Formula, Symmetry, Case, Theory, Remark, Result
Co4Pt, I4/m, -, r²SCAN, -, B0 206 GPa
K4YAc3O8, R-3m, -, r²SCAN, -, energy above the hull (EAH) 30 meV atom⁻¹; E_coh 5.36 eV atom⁻¹; crystallographic density Dx 5.73 g/cm^3; energy of formation including the spin-orbit interaction -2.806 eV atom⁻¹
MgZnF4, Pnc2, -, r²SCAN, -, ν of the strongest IR band 431 cm⁻¹; infrared intensity IIR of the strongest IR-active phonon 311 km/mol; total infrared intensity 1496 km/mol; maximum polar LO phonon wavenumber 580 cm⁻¹
Sr2InReO6, P21/c, -, r²SCAN, -, 5s-projected electron count per In site in the occupied bands 0.5; occupied In 5s band center relative to the valence band maximum -7.93 eV; 5p-projected electron count per In site in the occupied bands 0.7; occupied In 5p band center relative to the valence band maximum -5.88 eV; 5d-projected electron count per Re site in the occupied bands 4.3; occupied Re 5d band center relative to the valence band maximum -4.94 eV
YZnAl2, Cmcm, -, r²SCAN, -, unscreened Drude plasma energy 4.04 eV; lowest principal unscreened plasma frequency 3.85 eV; lowest bulk plasmon energy 14.17 eV; opaque-surface solar absorptance α_sol 41 %; light transmittance τv of a 10 nm layer 20 %; width of the hyperbolic frequency range 0.00 eV
TmBi2O4Br, P4/mmm, "(001) surface, ending in half a plane of Br over Bi, from the bulk band edges", r²SCAN, 4f levels left out, surface EA 5.1 eV
Bi2CuMnO6, C2, -, r²SCAN+U, -, atomic volume 12 Å³ per atom
Na2MgGeTe4, C2, -, r²SCAN+rVV10, -, crystallographic density Dx 4.32 g/cm^3; E_coh 2.97 eV atom⁻¹